With r2SCAN meta-GGA, we obtain for KRuH3 in P6_3/mmc a total magnetic moment of 0.00 μB/formula unit.
With DFT (PBEsol), we obtain for Sc5TaN6 in C2/m a total magnetic moment of 0.00 μB/formula unit.
Calculations on K2Pd(CN)4 in P-1 with HSE06 hybrid DFT yield a total magnetic moment of 0.00 μB/formula unit.
With r2SCAN+U, we obtain for rhombohedral BaCeO3 in R-3c a total magnetic moment of 0.00 μB/formula unit.
Calculations on SbSI in I-4 with r2SCAN meta-GGA yield a total magnetic moment of 0.00 μB/formula unit.
Calculations on FeSbTe in Pnma with DFT-LDA (remark: not the ground state) yield a total magnetic moment of 1.90 μB/formula unit.
With r2SCAN+U, we obtain for ZnCo2O4 in Fd-3m a total magnetic moment of 0.00 μB/formula unit.
Calculations on pyrite CoS2 with r2SCAN+D3 yield a total magnetic moment of 1.00 μB/formula unit.
With HSE06 hybrid DFT, we obtain for CsCl-type CoSi in Pm-3m a total magnetic moment of 0.93 μB/formula unit.
With r2SCAN+rVV10, we obtain for Ca3BiN in P6_3/mmc a total magnetic moment of 0.00 μB/formula unit.
Calculations on Sc6Ti2N7 in Fm-3m with r2SCAN meta-GGA yield a total magnetic moment of 0.00 μB/formula unit.
Calculations on irarsite (IrAsS) in P2_13 with HSE06 hybrid DFT yield a total magnetic moment of 0.00 μB/formula unit.